compound, symmetry, case, theory, remark, result
WP2, "Cmc21, orthorhombic", electrons in the conduction band, HSE06 with spin–orbit coupling, -, highest power factor over relaxation time (300 K) 0.023 ×10¹⁰ W/(m K² s); highest power factor over relaxation time (600 K) 0.46 ×10¹⁰ W/(m K² s); highest power factor over relaxation time (900 K) 1.5 ×10¹⁰ W/(m K² s)
HfCrC, "P-62m, hexagonal", -, r2SCAN, -, log moment slope with log volume 2.03; hydrostatic bulk modulus 226 GPa
VPt2SSe5, "Cm, monoclinic", "freestanding sheet, 1 layer", LDA, -, theoretical band gap 0.19 eV
Ca2Fe2TaN5, P-421m, -, r2SCAN, -, net moment 0.00 μB/atom
Zr2TaAg, "Pmmm, orthorhombic", -, r2SCAN, -, absorption of a small sphere in water (400 to 700 nm) 16 μm²/μm³; absorption of a small sphere in water (700 to 1350 nm) 4.4 μm²/μm³
Mg3(AsO4)2, P21/c, holes, HSE06 with spin–orbit coupling, "The holes are so heavy that they may hop rather than move in bands, which the calculation assumes", highest power factor over relaxation time (300 K) 17 ×10¹⁰ W/(m K² s); highest power factor over relaxation time (600 K) 15 ×10¹⁰ W/(m K² s); highest power factor over relaxation time (900 K) 12 ×10¹⁰ W/(m K² s)
BSe, "P63/mmc, hexagonal", -, r2SCAN, -, density of states within about 0.2 eV of the Fermi level 0.178 states/eV per atom; mean Fermi velocity 11.36 10⁵ m/s
Hf3SnO8, "P2, monoclinic", -, r2SCAN, -, band edge's slope at 300 K (conduction edge at a fixed lattice) -0.19 meV/K; band edge's zero point shift (conduction edge at a fixed lattice) -215 meV; band edge's shift at 300 K (conduction edge at a fixed lattice) -241 meV
NaTl2Cu2F6, "C2/m, monoclinic", -, r2SCAN, -, nearest neighbours (Cu–F) 1.85 Å; nearest neighbours (Na–F) 2.24 Å; nearest neighbours (Tl–F) 2.71 Å
CuPt2RhO6, C2/m, -, r²SCAN+U, -, theoretical band gap 1.34 eV
LiCdScF6, "P-31c, trigonal", -, r2SCAN, -, field gradient Vzz (Li) -0.048 ×10²¹ V/m²; field gradient's asymmetry (Li) 0.00; quadrupole coupling size (Li) 0.047 MHz; highest NQR line (Li) 0.023 MHz; field gradient Vzz (Cd) -0.49 ×10²¹ V/m²; field gradient's asymmetry (Cd) 0.00
ZrRhP, Pnma, -, r2SCAN, -, mean on site force constant (Zr) 195 N/m; mean on site force constant (Rh) 160 N/m; mean on site force constant (P) 190 N/m